Computed values

USb2O6 (space group C2/m) by r²SCAN+rVV10 → C$_{44}$ 34.4 GPa, C$_{55}$ 33.8 GPa, C$_{66}$ 72.1 GPa, C$_{15}$ -9.5 GPa, C$_{25}$ 5.1 GPa, C$_{35}$ 14.9 GPa
CaCo4O8 (space group C2/m) by r²SCAN+U → C$_{11}$ 301 GPa, C$_{12}$ 84.5 GPa, C$_{13}$ 36.5 GPa, C$_{22}$ 306 GPa, C$_{23}$ 40.9 GPa, C$_{33}$ 124 GPa
B2 CaHg by DFT-r2SCAN → C$_{11}$ 62.1 GPa, C$_{12}$ 32.1 GPa, C$_{44}$ 30.7 GPa
Sr$_{2}$PtSn$_{2}$ (space group No. 12) by DFT-r2SCAN → C$_{11}$ 72.6 GPa, C$_{12}$ 32.5 GPa, C$_{13}$ 29.8 GPa, C$_{22}$ 99.2 GPa, C$_{23}$ 40.3 GPa, C$_{33}$ 86.2 GPa
TiTeSe (space group No. 156) by r²SCAN+rVV10 → C$_{11}$ 95.9 GPa, C$_{12}$ 22.9 GPa, C$_{13}$ 12.3 GPa, C$_{33}$ 39.0 GPa, C$_{44}$ 12.9 GPa, C$_{14}$ -4.3 GPa
HfTiGe (space group I4/mmm) by DFT-r2SCAN → C$_{11}$ 185 GPa, C$_{12}$ 121 GPa, C$_{13}$ 87.9 GPa, C$_{33}$ 290 GPa, C$_{44}$ 88.9 GPa, C$_{66}$ 139 GPa
(O$_{2}$)RhF$_{6}$ (space group No. 2) by r²SCAN+rVV10 → C$_{45}$ 0.3 GPa
Mg3In4Al (space group I4/mmm) by DFT-r2SCAN → C$_{11}$ 66.1 GPa, C$_{12}$ 43.1 GPa, C$_{13}$ 34.9 GPa, C$_{33}$ 80.8 GPa, C$_{44}$ 13.4 GPa, C$_{66}$ 16.8 GPa
MgZnNiTi$_{3}$O$_{9}$ (space group No. 143) by r²SCAN+U → C$_{11}$ 347 GPa, C$_{12}$ 163 GPa, C$_{13}$ 110 GPa, C$_{33}$ 281 GPa, C$_{44}$ 66.8 GPa, C$_{14}$ -14.9 GPa
CaMg5S6 (space group C2/m) by DFT-r2SCAN → C$_{44}$ 50.8 GPa, C$_{55}$ 52.5 GPa, C$_{66}$ 51.1 GPa, C$_{15}$ 0.3 GPa, C$_{25}$ -1.2 GPa, C$_{35}$ -0.6 GPa
Th2Zn17-type Sm$_{2}$Zn$_{17}$ by DFT-r2SCAN → C$_{11}$ 180 GPa, C$_{12}$ 57.4 GPa, C$_{13}$ 44.6 GPa, C$_{33}$ 192 GPa, C$_{44}$ 62.0 GPa, C$_{14}$ -2.5 GPa
KCo$_{5}$S$_{8}$ (space group No. 12) by DFT-r2SCAN → C$_{44}$ 49.6 GPa, C$_{55}$ 30.7 GPa, C$_{66}$ 53.0 GPa, C$_{15}$ 6.7 GPa, C$_{25}$ 7.1 GPa, C$_{35}$ 20.6 GPa
antiperovskite La$_{3}$AlN by r²SCAN+rVV10 → C$_{11}$ 141 GPa, C$_{12}$ 35.6 GPa, C$_{44}$ 42.7 GPa
SrYCuSeS2 (space group Cmcm) by DFT-r2SCAN (remark: elastically unstable) → C$_{44}$ -16.0 GPa, C$_{55}$ 33.5 GPa, C$_{66}$ 41.9 GPa
Bi2Ti3(PO4)6 (space group R3) by DFT-r2SCAN → C$_{11}$ 97.6 GPa, C$_{12}$ 25.8 GPa, C$_{13}$ 48.9 GPa, C$_{33}$ 100 GPa, C$_{44}$ 38.8 GPa, C$_{14}$ 7.0 GPa
Ti2PdC (space group P63/mmc) by DFT-r2SCAN → C$_{11}$ 293 GPa, C$_{12}$ 135 GPa, C$_{13}$ 118 GPa, C$_{33}$ 314 GPa, C$_{44}$ 39.0 GPa